Simulation summary

monoclinic ZrVAs (P21/m); r2SCAN; energy above hull (E_hull) 26 meV per atom; E_coh 5.36 eV per atom; electronic density of states at the Fermi level N(EF) 0.23 per eV per atom; γ_band 1.62 mJ/(mol K²); mass density 7.19 g/cc
trigonal ordered Sc4.5In1.5N (P-3m1); r2SCAN; heat capacity at 50 K and constant volume 36.4 J/(mol K); heat capacity at 100 K and constant volume 94.5 J/(mol K); heat capacity at 200 K and constant volume 142.1 J/(mol K); heat capacity at 298 K and constant volume 158.2 J/(mol K); heat capacity at 600 K and constant volume 170.1 J/(mol K); heat capacity at 1000 K and constant volume 172.9 J/(mol K)
monoclinic MgV2O4 (Cm); r2SCAN+U; heat capacity at 50 K and constant volume 8.4 J/(mol K); heat capacity at 100 K and constant volume 37.8 J/(mol K); heat capacity at 200 K and constant volume 96.6 J/(mol K); heat capacity at 298 K and constant volume 129.5 J/(mol K); heat capacity at 600 K and constant volume 161.0 J/(mol K); heat capacity at 1000 K and constant volume 169.4 J/(mol K)
orthorhombic Ra2AgO3 (Immm); r2SCAN; energy above hull (E_hull) 0.0 meV per atom; E_coh 4.29 eV per atom; electronic density of states at the Fermi level N(EF) 0.10 per eV per atom; γ_band 1.44 mJ/(mol K²); mass density 8.58 g/cc; SOC-corrected formation energy -1.905 eV per atom
Na8UO6 (R-3); r2SCAN+rVV10; energy above hull (E_hull) 25 meV per atom; E_coh 4.12 eV per atom; electronic density of states at the Fermi level N(EF) 0.14 per eV per atom; γ_band 4.8 mJ/(mol K²); mass density 3.38 g/cc; SOC-corrected formation energy -1.997 eV per atom
tetragonal Sc2AuAl (P4/mmm); r2SCAN; energy above hull (E_hull) 60 meV per atom; E_coh 4.40 eV per atom; electronic density of states at the Fermi level N(EF) 0.52 per eV per atom; γ_band 4.92 mJ/(mol K²); mass density 6.74 g/cc; SOC-corrected formation energy -0.657 eV per atom
tetragonal Sm3Si6N11 (P4bm); r2SCAN; phonon entropy at 50 K 16 J/(mol K); phonon entropy at 100 K 64 J/(mol K); phonon entropy at 200 K 174 J/(mol K); phonon entropy at 298 K 280 J/(mol K); phonon entropy at 600 K 542 J/(mol K); phonon entropy at 1000 K 772 J/(mol K)
triclinic BiCoO(AsO4) (P-1); r2SCAN+U; phonon entropy at 50 K 16.8 J/(mol K); phonon entropy at 100 K 51.2 J/(mol K); phonon entropy at 200 K 119.2 J/(mol K); phonon entropy at 298 K 175.2 J/(mol K); phonon entropy at 600 K 294.4 J/(mol K); phonon entropy at 1000 K 391.2 J/(mol K)
hexagonal Mn3Ga (P63/mmc); PBEsol+DMFT (remark: not the ground state); electronic specific heat coefficient Cel/T 82.16 mJ/(mol K²) [measured: Mn3Ga (tetragonal DO22, I4/mmm): Sommerfeld coefficient = 19 mJ/(mol K²) (polycrystal, fit below 5 K, low-temperature specific heat)]
La2Pd3CuP4 (P-4m2); r2SCAN; energy above hull (E_hull) 36 meV per atom; E_coh 4.76 eV per atom; electronic density of states at the Fermi level N(EF) 0.27 per eV per atom; γ_band 6.3 mJ/(mol K²); mass density 7.33 g/cc
tetragonal K4Ru2OCl10 (I4/mmm); r2SCAN+rVV10; heat capacity at 50 K and constant volume 139 J/(mol K); heat capacity at 100 K and constant volume 260 J/(mol K); heat capacity at 200 K and constant volume 355 J/(mol K); heat capacity at 298 K and constant volume 386 J/(mol K); heat capacity at 600 K and constant volume 413 J/(mol K); heat capacity at 1000 K and constant volume 420 J/(mol K)
Gd6Mg23C (Fm-3m); r2SCAN; energy above hull (E_hull) 0.0 meV per atom; E_coh 2.48 eV per atom; electronic density of states at the Fermi level N(EF) 0.49 per eV per atom; γ_band 35.1 mJ/(mol K²); mass density 3.47 g/cc
Cu3Ir4 (I4/mmm); PBEsol+DMFT; electronic specific heat coefficient Cel/T 12.096 mJ/(mol K²)
Zr3NiLiCuAl3 (P-62c); PBEsol+DMFT; electronic specific heat coefficient Cel/T 11.151 mJ/(mol K²)
trigonal ordered CrSe1.5S0.5 (P3m1); r2SCAN+rVV10; heat capacity at 50 K and constant volume 15.3 J/(mol K); heat capacity at 100 K and constant volume 39.0 J/(mol K); heat capacity at 200 K and constant volume 61.2 J/(mol K); heat capacity at 298 K and constant volume 68.1 J/(mol K); heat capacity at 600 K and constant volume 72.9 J/(mol K); heat capacity at 1000 K and constant volume 74.1 J/(mol K)
MoGe (P4/nmm); PET-OMAD-S (machine-learned potential); lowest optical phonon frequency at Γ (imaginary shown as negative) 160.6 cm^-1; mean linear thermal expansivity at room temperature 8.406 ppm/K; overall Grueneisen parameter (T = 300 K) 1.820; heat capacity Cp at room temperature 47.24 J/(mol K); entropy S at T = 298.15 K 59.20 J/(mol K)
triclinic Ca5Cu2Rh2O12 (P1); r2SCAN; energy above hull (E_hull) 97 meV per atom; E_coh 4.94 eV per atom; electronic density of states at the Fermi level N(EF) 0.09 per eV per atom; γ_band 4.6 mJ/(mol K²); mass density 4.54 g/cc
rhombohedral TiOs (R-3m); PBEsol; mean linear thermal expansivity at room temperature 5.577 ppm/K; overall Grueneisen parameter (T = 300 K) 1.712; heat capacity Cp at room temperature 46.02 J/(mol K); entropy S at T = 298.15 K 55.04 J/(mol K)
orthorhombic Fe3Pt2 (Fdd2); r2SCAN; energy above hull (E_hull) 108 meV per atom; E_coh 5.25 eV per atom; electronic density of states at the Fermi level N(EF) 0.46 per eV per atom; γ_band 5.45 mJ/(mol K²); mass density 13.44 g/cc; SOC-corrected formation energy -0.168 eV per atom
1T-PdSe2 (P-3m1); PBEsol+DMFT; electronic specific heat coefficient Cel/T 3.024 mJ/(mol K²)
monoclinic V3CS3 (P21/m); r2SCAN; energy above hull (E_hull) 188 meV per atom; E_coh 5.30 eV per atom; electronic density of states at the Fermi level N(EF) 0.24 per eV per atom; γ_band 3.92 mJ/(mol K²); mass density 4.35 g/cc
cubic PdCuAg2 (F-43m); r2SCAN; energy above hull (E_hull) 99 meV per atom; E_coh 3.42 eV per atom; electronic density of states at the Fermi level N(EF) 0.27 per eV per atom; γ_band 2.52 mJ/(mol K²); mass density 10.45 g/cc
tetragonal Ni2PtCu (I-4m2); r2SCAN; energy above hull (E_hull) 33 meV per atom; E_coh 4.80 eV per atom; electronic density of states at the Fermi level N(EF) 0.79 per eV per atom; γ_band 7.44 mJ/(mol K²); mass density 12.92 g/cc; SOC-corrected formation energy -0.075 eV per atom
Ca6Ag2Zn (Fmmm); r2SCAN; energy above hull (E_hull) 28 meV per atom; E_coh 2.38 eV per atom; electronic density of states at the Fermi level N(EF) 0.83 per eV per atom; γ_band 17.55 mJ/(mol K²); mass density 3.14 g/cc
orthorhombic Sr3TiTaO7 (Imm2); r2SCAN+U; electronic density of states at the Fermi level N(EF) 0.11 per eV per atom; γ_band 3.0 mJ/(mol K²); mass density 6.13 g/cc; SOC-corrected formation energy -3.323 eV per atom
(100)-oriented tetragonal CaCo2Sn2 surface (I4/mmm), 4.2 Å film; PBEsol+DMFT; electronic specific heat coefficient Cel/T 59.70 mJ/(mol K²)
tetragonal Zr2Ti4CuAgN2 (I4/mmm); PBEsol+DMFT; electronic specific heat coefficient Cel/T 27.52 mJ/(mol K²)
Mg8PdBi2 (C2/m); r2SCAN; energy above hull (E_hull) 100 meV per atom; E_coh 2.24 eV per atom; electronic density of states at the Fermi level N(EF) 0.26 per eV per atom; γ_band 6.8 mJ/(mol K²); mass density 4.44 g/cc; SOC-corrected formation energy -0.194 eV per atom
tetragonal AgCu2MnS4 (I-42m); r2SCAN; phonon entropy at 50 K 44.0 J/(mol K); phonon entropy at 100 K 104.8 J/(mol K); phonon entropy at 200 K 204.0 J/(mol K); phonon entropy at 298 K 273.6 J/(mol K); phonon entropy at 600 K 407.2 J/(mol K); phonon entropy at 1000 K 508.0 J/(mol K)
cubic U3Pd20Si6 (Fm-3m); r2SCAN; energy above hull (E_hull) 0.0 meV per atom; E_coh 5.06 eV per atom; electronic density of states at the Fermi level N(EF) 0.37 per eV per atom; γ_band 25.2 mJ/(mol K²); mass density 10.8 g/cc
trigonal Hf3TiSe5Te3 (P3m1); PBEsol+DMFT; electronic specific heat coefficient Cel/T 5.21 mJ/(mol K²)
SnSi3O8 (P2/m); PET-OMAD-S (machine-learned potential); lowest optical phonon frequency at Γ (imaginary shown as negative) 173.3 cm^-1; mean linear thermal expansivity at room temperature 4.285 ppm/K; overall Grueneisen parameter (T = 300 K) 1.121; heat capacity Cp at room temperature 189.4 J/(mol K); entropy S at T = 298.15 K 138.4 J/(mol K)